DFT results

NiZr(BO3)2 in R-3 by r²SCAN, quasi-harmonic to first order -> direction-averaged linear expansion coefficient α$_L$(300 K) computed with the r2SCAN functional 5.7 ×10⁻⁶ K⁻¹, mean linear CTE (300–1000 K, r2SCAN) 7.1 ×10⁻⁶ K⁻¹, Grüneisen γ (300 K, r²SCAN) 1.03, α$_V$ B$_T$ (300 K, r²SCAN) 2.77 MPa/K
tetragonal AlGa$_2$Mn$_5$ in I4/mmm by r²SCAN, quasi-harmonic to first order -> direction-averaged linear expansion coefficient α$_L$(300 K) computed with the r2SCAN functional 21.5 ×10⁻⁶ K⁻¹, Grüneisen γ (300 K, r²SCAN) 1.46, α$_V$ B$_T$ (300 K, r²SCAN) 4.06 MPa/K
cubic TiCa$_6$O$_8$ in Fm$\bar{3}$m by r²SCAN, quasi-harmonic to first order -> direction-averaged linear expansion coefficient α$_L$(300 K) computed with the r2SCAN functional 11.02 ×10⁻⁶ K⁻¹, mean linear CTE (300–1000 K, r2SCAN) 12.5 ×10⁻⁶ K⁻¹, Grüneisen γ (300 K, r²SCAN) 1.54, α$_V$ B$_T$ (300 K, r²SCAN) 3.70 MPa/K
rhombohedral LaB$_2$C in R$\bar{3}$m by r²SCAN, quasi-harmonic to first order -> direction-averaged linear expansion coefficient α$_L$(300 K) computed with the r2SCAN functional 6.8 ×10⁻⁶ K⁻¹, mean linear CTE (300–1000 K, r2SCAN) 8.4 ×10⁻⁶ K⁻¹, Grüneisen γ (300 K, r²SCAN) 1.30, α$_V$ B$_T$ (300 K, r²SCAN) 2.81 MPa/K
2H-CoAgO$_2$ in P6$_3$/mmc by r²SCAN, quasi-harmonic to first order -> direction-averaged linear expansion coefficient α$_L$(300 K) computed with the r2SCAN functional 6.5 ×10⁻⁶ K⁻¹, mean linear CTE (300–1000 K, r2SCAN) 8.0 ×10⁻⁶ K⁻¹, Grüneisen γ (300 K, r²SCAN) 1.25, α$_V$ B$_T$ (300 K, r²SCAN) 3.52 MPa/K, linear thermal expansion coefficient along the a axis at 300 K (r2SCAN) 7.2 ×10⁻⁶ K⁻¹, coefficient of thermal expansion α$_b$ in the b direction at 300 K calculated with r2SCAN 7.2 ×10⁻⁶ K⁻¹